Simulation summary

With rMS-RPBEl, we obtain for Sn on the In site (SnIn) (site 2 of 2) in In4Pd5Pt4 [P-1, no. 2] (substituted fraction x = 1/8) an electronic DOS in a window of about ±0.4 eV centered on the Fermi energy of 0.455 states/eV per atom.